Calculated properties

We ran DD-RSH-CAM on a nitrogen vacancy in LiBeN (lithium beryllium nitride) (P2₁/c) and found that its transition level above valence band (+3/+2) is 0.76 eV, its transition level below conduction band (+3/+2) is 4.20 eV, its transition level above valence band (+2/+1) is 1.44 eV, its transition level below conduction band (+2/+1) is 3.52 eV, its transition level above valence band (+1/0) is 3.84 eV and its transition level below conduction band (+1/0) is 1.12 eV.

When a nitrogen substitutional on selenium in BiSb₃Se₆ (P2₁/m) (at (0.61, 0.25, 0.44) on a 2e lattice site) is calculated with r²SCAN+rVV10 with HSE06 band edges, the transition level above valence band (0/-1) is 0.00 eV and the transition level below conduction band (0/-1) is 0.83 eV.

We ran r²SCAN with HSE06 band edges on F on Se's site in AgCuGa2Se4 (I-4) and found that its transition level above valence band (+1/-1) is 1.06 eV and its transition level below conduction band (+1/-1) is 0.25 eV.

When F on O's site in RbNdMo2O8 (Pbcn) (site 8d at 0.23 0.41 0.68) is calculated with r²SCAN with HSE06 band edges (remark: 4f levels left out), the transition level above valence band (+1/0) is 3.89 eV, the transition level below conduction band (+1/0) is 1.25 eV, the transition level above valence band (0/-1) is 5.03 eV and the transition level below conduction band (0/-1) is 0.10 eV.

We ran DD-RSH-CAM on a sulfur vacancy in Cu₃P₄S₃Br₃ (Pnma) (4c site (0.44, 0.25, 0.38)) and found that its transition level above valence band (0/-1) is 2.80 eV, its transition level below conduction band (0/-1) is 0.87 eV, its transition level above valence band (-1/-2) is 3.43 eV and its transition level below conduction band (-1/-2) is 0.24 eV.

We ran r²SCAN with HSE06 band edges on Li on Mg's site in Mg2HgCdS4 (I-42m) (remark: further charges may be stable) and found that its transition level above valence band (+1/-1) is 0.58 eV and its transition level below conduction band (+1/-1) is 2.00 eV.

We ran r²SCAN with HSE06 band edges on a beryllium substitutional on boron in cristobalite-like boron phosphate (remark: further charges may be stable) and found that its transition level above valence band (0/-1) is 2.50 eV and its transition level below conduction band (0/-1) is 7.02 eV.

We ran r²SCAN with HSE06 band edges on a nitrogen substitutional on sulfur in BaRh₂Ge₄S₆ (Pbca) (8c site (0.01, 0.11, 0.96)) (remark: further charges may be stable) and found that its transition level above valence band (0/-1) is 0.17 eV and its transition level below conduction band (0/-1) is 1.89 eV.

When Cu on Zn's site in ZnSeO3 (Pnma) is calculated with HSE, the transition level above valence band (+1/0) is 0.04 eV, the transition level below conduction band (+1/0) is 5.13 eV, the transition level above valence band (0/-1) is 2.84 eV and the transition level below conduction band (0/-1) is 2.34 eV.

We ran r²SCAN with HSE06 band edges on Te on Ge's site in SrGeTeO6 (P312) (remark: further charges may be stable) and found that its transition level above valence band (+2/+1) is 3.19 eV, its transition level below conduction band (+2/+1) is 1.94 eV, its transition level above valence band (+1/0) is 3.22 eV and its transition level below conduction band (+1/0) is 1.91 eV.

When a tellurium-on-indium antisite defect in In₂MoO₄(TeO₃)₂ (P2₁/c) (at (0.18, 0.74, 0.13) on a 4e lattice site) is calculated with r²SCAN+rVV10 with HSE06 band edges (remark: further charges may be stable), the transition level above valence band (+3/+1) is 1.42 eV and the transition level below conduction band (+3/+1) is 2.50 eV.

When an yttrium vacancy in yttrium gallium garnet (Y₃Ga₅O₁₂) is calculated with HSE, the transition level above valence band (-2/-3) is 1.84 eV and the transition level below conduction band (-2/-3) is 3.51 eV.

We ran HSE on Fe on Zn's site in BaCaZnP2 (Cmc21) and found that its transition level above valence band (+1/0) is 0.17 eV and its transition level below conduction band (+1/0) is 1.02 eV.

When a cobalt substitutional on erbium in KErO₂ (potassium erbium oxide) (R3̄m) is calculated with HSE (remark: 4f levels left out), the transition level above valence band (+2/+1) is 0.28 eV, the transition level below conduction band (+2/+1) is 5.36 eV, the transition level above valence band (+1/0) is 0.69 eV, the transition level below conduction band (+1/0) is 4.94 eV, the transition level above valence band (0/-1) is 1.93 eV and the transition level below conduction band (0/-1) is 3.71 eV.

When an oxygen divacancy in corundum (alumina) is calculated with HSE, the transition level above valence band (0/-1) is 7.10 eV, the transition level below conduction band (0/-1) is 1.00 eV, the transition level above valence band (-1/-2) is 7.50 eV and the transition level below conduction band (-1/-2) is 0.61 eV.

When Sn vacancy in Ga4SnS7 (Pc) is calculated with HSE (remark: further charges may be stable), the transition level above valence band (+2/0) is 0.67 eV, the transition level below conduction band (+2/0) is 2.57 eV, the transition level above valence band (0/-2) is 0.97 eV and the transition level below conduction band (0/-2) is 2.27 eV.